DFT results

r²SCAN+rVV10 gives the Pt(111)/1L WSe2 junction an unrelaxed work of adhesion of 0.931 J m-2, an equilibrium interlayer distance deq of 2.63 Å, a contact work function of 5.86 eV and a ΔE_vac on adding the sheet of -1.20 eV.

r²SCAN predicts that orthorhombic YTaN2 (Pnma) has a real part of the dielectric function at 633 nm of 2.6 and an imaginary permittivity ε″ at 633 nm of 18.

HSE06 gives Bi substituting for Ge or Si at the PtSi(110)/Si0.5Ge0.5(111) interface (at a coverage of 1.25 × 10¹⁴ atoms cm⁻²) (remark: the reference site may not be converged; a lone dopant may differ; an idealized interface; the same calculation in r2SCAN failed its lab check) a bulk-to-interface segregation energy ΔE_seg (Si0.5Ge0.5 bulk reference) of -1.15 eV, a bulk-to-interface segregation energy ΔE_seg (PtSi bulk reference) of -2.15 eV and a partition energy in PtSi relative to Si0.5Ge0.5 of 1.00 eV.

r²SCAN predicts that stannite Cu2ZnSiTe4 (I-42m) (uniaxially strained by -0.75% along [110]) has a mean atomic volume of 26.5 Å³/atom.